Crystal & Symmetry & Functional & Result \\
\hline
Sr$_{x}$Pb$_{1-x}$GeO$_{3}$ (x = 0.5)/SrTiO$_{3}$ on Sr$_{0.5}$Pb$_{0.5}$GeO$_{3}$(001) & - & a dielectric-dependent hybrid with spin–orbit coupling & hole barrier from the first layer into the second 0.741 eV; computed first layer's gap 1.280 eV; computed second layer's gap 3.647 eV \\
La$_{6}$SbAs$_{3}$P$_{2}$ & C2/m, No. 12 & r2SCAN+rVV10 & elastic constant (C11) 155 GPa; elastic constant (C12) 26.1 GPa; elastic constant (C13) 29.7 GPa; elastic constant (C22) 124 GPa; elastic constant (C23) 60.4 GPa; elastic constant (C33) 121 GPa \\